DFT results

## Ca8Cr3IrV4O24 in P-1
r2SCAN+U results
remark: the magnetic order is undecided
total spin moment per formula unit: 3.00 μB

## Si31C33 in P-43m, No. 215
HSE06 hybrid DFT results
total spin moment per formula unit: 0.00 μB

## CsFeO2 in P213
HSE06 hybrid DFT results
total spin moment per formula unit: 0.00 μB

## Na3PS4 in I-43m
HSE06 hybrid DFT results
total spin moment per formula unit: 0.00 μB

## VGdO4 in I41/amd, No. 141
HSEsol results
remark: in its own antiferromagnetic order
total spin moment per formula unit: 0.00 μB

## Cs2TeF6 in P31c, No. 159
HSE06 hybrid DFT results
total spin moment per formula unit: 0.00 μB

## Mn9Si2Ge in P-3m1, No. 164
HSE06 hybrid DFT results
remark: another spin order may be lower
total spin moment per formula unit: 38.59 μB

## MnPd2Co2 in I4mm, No. 107
AM05 results
remark: another spin order may be lower
total spin moment per formula unit: 7.50 μB

## Mn2Co3Ge in P63/mmc
DFT (PBE) results
total spin moment per formula unit: 0.00 μB

## Pt11TcSc4 in I4/mmm, No. 139
r2SCAN meta-GGA results
total spin moment per formula unit: 0.00 μB

## PdMgLu in P-62m, No. 189
r2SCAN meta-GGA results
total spin moment per formula unit: 0.00 μB

## holmium orthoferrite (FeHoO3)
r2SCAN+rVV10 results
remark: 4f moments left out
total spin moment per formula unit: 0.00 μB